Calculated properties

Q: What does r2SCAN give for Ti4Sn2C3 (P-3m1, no. 164)?
A: The conventional cell volume (Z = 1) is 123.7 Å³.

Q: What does PBEsol give for BaCaFeN2 (C2/m, no. 12) (remark: not the ground state)?
A: The conventional cell volume (Z = 4) is 370.9 Å³.